According to HSE06 + SOC, holes in BaLaAgSeS2 in Cmcm has a Seebeck coefficient at 300 K (doping 1e+18 per cm³) of 484 μV/K, a Seebeck coefficient at 300 K (doping 1e+19 per cm³) of 293 μV/K, a Seebeck coefficient at 300 K (doping 1e+20 per cm³) of 143 μV/K and a Seebeck coefficient at 300 K (doping 1e+21 per cm³) of 51 μV/K.

At the r2SCAN + SOC level, n-type carriers in tetragonal ordered Mg₀.₅Hg₀.₅S in P-4m2 shows a Seebeck coefficient at 300 K (doping 1e+18 per cm³) of -282 μV/K, a Seebeck coefficient at 300 K (doping 1e+19 per cm³) of -113 μV/K and a Seebeck coefficient at 300 K (doping 1e+20 per cm³) of -31 μV/K.

At the r2SCAN + SOC level, p-type carriers in tetragonal indium(II) selenide (InSe) in I4/mmm (remark: The undoped crystal's own electrons and holes change the coefficient by 10 μV/K or more up to 10²⁰ per cm³ at 300 K, up to 10²⁰ at 600 K and up to 10²⁰ at 900 K, and the second set's often at heavier doping and lower temperature too. Those values, of which some even have their sign reversed, hang on the overlap, and on giving electrons and holes the same relaxation time. r2SCAN can close a real gap. HSE06 gives these bands a gap of 0.13 eV) shows a Seebeck coefficient at 300 K (doping 1e+18 per cm³) of -10 μV/K, a Seebeck coefficient at 300 K (doping 1e+19 per cm³) of -1 μV/K, a Seebeck coefficient at 300 K (doping 1e+20 per cm³) of 61 μV/K and a Seebeck coefficient at 300 K (doping 1e+21 per cm³) of 37 μV/K.

According to r2SCAN + SOC, p-type carriers in tetragonal Ag₂CdSiS₄ in I-42m has a Seebeck coefficient at 300 K (doping 1e+18 per cm³) of 597 μV/K, a Seebeck coefficient at 300 K (doping 1e+19 per cm³) of 399 μV/K, a Seebeck coefficient at 300 K (doping 1e+20 per cm³) of 201 μV/K and a Seebeck coefficient at 300 K (doping 1e+21 per cm³) of 62 μV/K.

According to r2SCAN + SOC, n-type carriers in trigonal TeSe₂ in P-3m1 (remark: The undoped crystal's own electrons and holes change the coefficient by 10 μV/K or more up to 10¹⁸ per cm³ at 300 K, up to 10¹⁹ at 600 K and up to 10²⁰ at 900 K, and the second set's often at heavier doping and lower temperature too. Those values, of which some even have their sign reversed, hang on the gap, and on giving electrons and holes the same relaxation time. r2SCAN usually makes a gap too narrow. HSE06 gives these bands a gap of 0.15 eV) has a Seebeck coefficient at 300 K (doping 1e+18 per cm³) of -61 μV/K, a Seebeck coefficient at 300 K (doping 1e+19 per cm³) of -74 μV/K and a Seebeck coefficient at 300 K (doping 1e+20 per cm³) of -46 μV/K.

According to r2SCAN + SOC, holes in ZnBe3Te4 in P-43m has a Seebeck coefficient at 300 K (doping 1e+18 per cm³) of 453 μV/K, a Seebeck coefficient at 300 K (doping 1e+19 per cm³) of 259 μV/K, a Seebeck coefficient at 300 K (doping 1e+20 per cm³) of 98 μV/K and a Seebeck coefficient at 300 K (doping 1e+21 per cm³) of 28 μV/K.

At the r2SCAN + SOC level, p-type carriers in monoclinic BT2 (BaTi₂O₅) in C2/m shows a Seebeck coefficient at 300 K (doping 1e+18 per cm³) of 663 μV/K, a Seebeck coefficient at 300 K (doping 1e+19 per cm³) of 465 μV/K, a Seebeck coefficient at 300 K (doping 1e+20 per cm³) of 267 μV/K and a Seebeck coefficient at 300 K (doping 1e+21 per cm³) of 76 μV/K.

According to r2SCAN + SOC, holes in LaInGeS4 in P21 has a Seebeck coefficient at 300 K (doping 1e+18 per cm³) of 541 μV/K, a Seebeck coefficient at 300 K (doping 1e+19 per cm³) of 344 μV/K, a Seebeck coefficient at 300 K (doping 1e+20 per cm³) of 161 μV/K and a Seebeck coefficient at 300 K (doping 1e+21 per cm³) of 38 μV/K.